Q: What does r2SCANh give for LaCdPS (R3̄m, rhombohedral)?
A: The calculated VBM–CBM gap is 1.45 eV.

Q: What does DD-r2SCANH give for cubic rubidium magnesium trichloride ((110) biaxial strain, ε∥ = +1%, ε⊥ = 0)?
A: The calculated VBM–CBM gap is 7.80 eV.

Task: estimate the DFT-PBEsol result for zirconium vanadium oxide (ZrVO₄) (P2/c, monoclinic) (FM ordering).
Answer: calculated VBM–CBM gap 0.00 eV

Task: estimate the SOGGA result for intermetallic Ti₃Re₈Al (P3m1, trigonal) (biaxially strained by -1.5% in the (0001) plane).
Answer: calculated VBM–CBM gap 0.00 eV